DFT results

Calculations on Ti5GaSb2 [I4/mcm] with DFT-r2SCAN yield a mass per unit volume of 6.51 g/cm³, an energy above the lowest-energy combination of other phases of -43 meV atom⁻¹, a cohesive energy Ec of 4.54 eV atom⁻¹ and a DOS at EF of 0.65 per eV per atom.

Calculations on monoclinic CaMnF4 [C2/c] with r2SCAN+U yield a second-order elastic constant C11 of 146 GPa, a second-order elastic constant C12 of 47.8 GPa, a second-order elastic constant C13 of 71.1 GPa, a second-order elastic constant C22 of 115 GPa, a second-order elastic constant C23 of 34.1 GPa and a second-order elastic constant C33 of 105 GPa.